V5Pd in Cmmm, no. 65, -2.25% uniaxial strain along [001] / r2SCAN / first-shell V bond distance (max.) 3.106 Å / average transverse strain 0.733 %